r2SCAN gives InIr6B5 (space group C2/m) a plasma frequency of 3.16 eV, an rms Fermi velocity ⟨v_F²⟩^(1/2) of 3.72 ×10⁵ m/s, a ρ0λ product of 20.0 ×10⁻¹⁶ Ω m², a smallest principal plasma frequency of 3.04 eV, a highest plasma frequency ωp in any direction of 3.24 eV and a ρλ along the most favorable axis of 18.8 ×10⁻¹⁶ Ω m².
HSE06 with independent particles predicts that Al4V2O9 (space group P-3c1) has an ε∞ (HSE06-IPA) of 3.49 and an optical absorption coefficient at 193 nm (HSE06 bands) of 11.83 per μm.
r2SCAN+rVV10 gives GaBa2SiP (space group P21/m) a bulk modulus K of 34 GPa.
r2SCAN+rVV10 predicts that PuIClF (space group R3m) has a NV (300 K) of 8.4e+20 per cm³, an E(VB) − E(VB−1) in the spin channel of the valence-band maximum of 0.20 eV and an absolute VBM↑–VBM↓ separation of 0.94 eV.
r2SCAN gives Zr4AlC2 (space group Cmcm) a CIELAB lightness L* of 72, a redness (a*) of -2, a CIELAB yellow-blue coordinate b* of 0.00 and a C* of 2.
r2SCAN+rVV10 gives LaSe2Br2 (space group P-1) an electron DOS mass mde of 3.5 m_e, a NC (300 K) of 1.7e+20 per cm³, an E_CB2 − E_CB1 of 1.67 eV, a hole effective mass of 0.68 m_e, a hole DOS mass mdh of 5.7 m_e and a NV (300 K) of 3.4e+20 per cm³.
HSE06 predicts that TlRbI2Br2 (space group Pnna) has an E_f of -0.95 eV per atom.
LDA predicts that CrMo2W (space group F-43m) has a lowest optical phonon frequency at Γ (imaginary shown as negative) of 188.1 1/cm.